First-principles data

[PBE] lutetium oxyhydroxide [#11]: cell volume = 85.28 Å³, number of atoms in the cell = 8
[r²SCAN+rVV10] SrScPt2Ga2 [#164]: unit cell volume = 122.2 Å³, number of formula units Z = 1